Computed values

| crystal | functional | electron vd (100 kV/cm) [10⁷ cm/s] |
|---|---|---|
| sulvanite-type copper vanadium selenide | ensemble Monte Carlo (on r2SCAN's valleys corrected by HSE06) | 0.14 |